r²SCAN+U run on Cs₂PbCuF₆ (space group I4/mmm) finished: magnetic moment per formula unit = 0.00 μB
DFT (r2SCAN) run on Mg₂Zn₃Ga (space group P6₃/mmc) finished: magnetic moment per formula unit = 0.00 μB